Task: estimate the r2SCAN result for CaFeAl3 (space group Pm-3m, no. 221).
Answer: Vzz(Ca) 0.00 ×10²¹ V/m², Vzz(Fe) 0.00 ×10²¹ V/m², Vzz(Al) -5.94 ×10²¹ V/m², ηQ(Al) 0.00, unsigned quadrupole coupling constant (QCC) of Al 21.1 MHz and position of the highest-frequency peak in the aluminum NQR spectrum 6.32 MHz

Task: estimate the r²SCAN+rVV10 result for PdTeBrCl (space group P-1).
Answer: Vzz(Te) 58.4 ×10²¹ V/m², ηQ(Te) 0.26, Vzz(Br) -17.9 ×10²¹ V/m², ηQ(Br) 0.66, unsigned quadrupole coupling constant (QCC) of Br 134 MHz and position of the highest-frequency peak in the bromine NQR spectrum 71.6 MHz

Q: What does r2SCAN give for Zr2Au4Zn3 (space group C2/m, no. 12)?
A: The Vzz(Zr) is 4.09 ×10²¹ V/m², the ηQ(Zr) is 0.73, the unsigned quadrupole coupling constant (QCC) of Zr is 17.4 MHz and the position of the highest-frequency peak in the zirconium NQR spectrum is 4.81 MHz.

Q: What does r2SCAN give for Ca2AgZn (space group P21/m, no. 11)?
A: The Vzz(Ag) is -4.92 ×10²¹ V/m², the ηQ(Ag) is 0.84, the Vzz(Zn) is 3.51 ×10²¹ V/m², the ηQ(Zn) is 0.24, the unsigned quadrupole coupling constant (QCC) of Zn is 10.3 MHz and the position of the highest-frequency peak in the zinc NQR spectrum is 3.07 MHz.